DFT results

r²SCAN with HSE06 band edges gives a vacant Rh site in NaRhZrO$_4$ (No. 74) (at the allowed chemical potentials that minimize its formation energy) (remark: further charges may be stable) a defect formation energy at mid-gap of 0.26 eV.

r²SCAN with HSE06 band edges gives a vacant Sn site in TiSnO$_4$ (No. 65) (at the allowed chemical potentials that minimize its formation energy) (remark: By its imaginary polar vibration the perfect crystal would distort at 0 K, and these numbers are for the undistorted form) a defect formation energy at mid-gap of 4.20 eV.

r²SCAN+rVV10 with HSE06 band edges gives a Cr-on-Mg substitution in ordered Mg$_{0.5}$Cd$_{0.5}$Te (No. 160) (at the allowed chemical potentials that minimize its formation energy) a defect formation energy at mid-gap of 0.90 eV.

r²SCAN with HSE06 band edges predicts that Si vacancy in Ca3Si8P14 (P21/c) (site 4e at 0.08 0.19 0.46, in the growth that favours it most) (remark: further charges may be stable) has a defect formation energy at mid-gap of 0.89 eV.

r²SCAN with HSE06 band edges predicts that a P-on-Si substitution in high-BaSi$_2$O$_5$ (at (0.07, 0.11, 0.77), Wyckoff 8f, defect E$_{form}$ minimized over allowed chemical potentials) has a defect formation energy at mid-gap of 0.60 eV.

r²SCAN with HSE06 band edges gives Zn vacancy in kesterite Cu2ZnGeS4 (I-4) (in the growth that favours it most) (remark: further charges may be stable) a defect formation energy at mid-gap of 0.64 eV.

r²SCAN with HSE06 band edges predicts that a C-on-O substitution in Al$_{17}$O$_{21}$N$_3$ (No. 1) (1a site at x = 0.15, y = 0.9, z = 0.17, growth conditions giving the lowest defect formation energy) (remark: further charges may be stable) has a defect formation energy at mid-gap of 3.67 eV.

r²SCAN with HSE06 band edges predicts that Ag vacancy in Ag2Ta4O11 (R-3c) (in equilibrium with the phases into which the crystal would decompose) (remark: further charges may be stable) has a defect formation energy at mid-gap of -0.05 eV.

r²SCAN with HSE06 band edges gives a K-on-Ba substitution in stillwellite-type BaBPO$_5$ (at the allowed chemical potentials that minimize its formation energy) (remark: further charges may be stable) a defect formation energy at mid-gap of -1.15 eV.

r²SCAN with HSE06 band edges gives P on Si's site in Ba3Si2B6O16 (P-1) (in the growth that favours it most) (remark: further charges may be stable) a defect formation energy at mid-gap of 1.00 eV.

r²SCAN with HSE06 band edges predicts that a Se-on-Zn antisite defect in ordered Cd$_{0.25}$Zn$_{0.75}$Se (No. 215) (at the allowed chemical potentials that minimize its formation energy) (remark: further charges may be stable) has a defect formation energy at mid-gap of 1.63 eV.

r²SCAN with HSE06 band edges predicts that a vacant O site in Na$_{14}$Cd$_2$O$_9$ (No. 147) (1a site at x = 0, y = 0, z = 0, growth conditions giving the lowest defect formation energy) (remark: further charges may be stable) has a defect formation energy at mid-gap of 0.78 eV.

r²SCAN with HSE06 band edges predicts that a vacant Si site in CuInSiS$_4$ (No. 82) (at the allowed chemical potentials that minimize its formation energy) (remark: further charges may be stable) has a defect formation energy at mid-gap of 1.75 eV.

r²SCAN+rVV10 with HSE06 band edges predicts that a Pd-on-Ge antisite defect in PdGeSeS$_2$ (No. 12) (at the allowed chemical potentials that minimize its formation energy) has a defect formation energy at mid-gap of 2.26 eV.

r²SCAN with HSE06 band edges predicts that a vanadium-on-In substitution in ordered In$_{0.5}$Al$_{0.5}$P (No. 122) (at the allowed chemical potentials that minimize its formation energy) has a defect formation energy at mid-gap of 1.48 eV.

r²SCAN with HSE06 band edges gives a Co-on-Si substitution in zinc-blende Ge$_{0.5}$Si$_{0.5}$ (at the allowed chemical potentials that minimize its formation energy) a defect formation energy at mid-gap of 2.84 eV.

r²SCAN+rVV10 with HSE06 band edges gives a Mg-on-Al substitution in InAl$_2$As$_3$ (No. 9) (4a site at x = 0.0, y = 0.25, z = 0.5, growth conditions giving the lowest defect formation energy) a defect formation energy at mid-gap of 0.26 eV.

r²SCAN with HSE06 band edges predicts that a vacant H site in KGeH$_3$ (No. 11) (2e site (0.72, 0.25, 0.84), in equilibrium with the decomposition products of the host) (remark: From another starting structure this defect rearranged the whole cell, so a lower form exists, its energies are upper limits, and its levels may be wrong) has a defect formation energy at mid-gap of 0.77 eV.

r²SCAN with HSE06 band edges gives a Zn-on-Ga substitution in MgGa$_4$O$_7$ (No. 15) (at (0.12, 0.44, 0.71), Wyckoff 8f, defect E$_{form}$ minimized over allowed chemical potentials) a defect formation energy at mid-gap of 1.30 eV.

r²SCAN+rVV10 with HSE06 band edges predicts that a vacant Cl site in C$_8$H$_{13}$CdCl$_2$N$_5$O$_4$ (No. 2) (Wyckoff position 2i (0.49, 0.65, 0.1), chemical potentials set by the decomposition products) has a defect formation energy at mid-gap of 1.10 eV.

r²SCAN with HSE06 band edges predicts that Al on Zn's site in CaZnOS (P63mc) (in the growth that favours it most) (remark: further charges may be stable) has a defect formation energy at mid-gap of 1.68 eV.

r²SCAN+rVV10 with HSE06 band edges predicts that a N-on-Te substitution in Cu$_2$CdSiTe$_2$Se$_2$ (No. 42) (at the allowed chemical potentials that minimize its formation energy) has a defect formation energy at mid-gap of 2.77 eV.

r²SCAN with HSE06 band edges predicts that a S-on-Cl substitution in Ca$_2$VO$_4$Cl (No. 57) (at the allowed chemical potentials that minimize its formation energy) has a defect formation energy at mid-gap of 1.18 eV.

r²SCAN with HSE06 band edges predicts that a Th-on-Rb antisite defect in Rb$_4$ThMo$_4$O$_{16}$ (No. 15) (at (0.11, 0.25, 0.21), Wyckoff 8f, defect E$_{form}$ minimized over allowed chemical potentials) (remark: further charges may be stable) has a defect formation energy at mid-gap of 0.01 eV.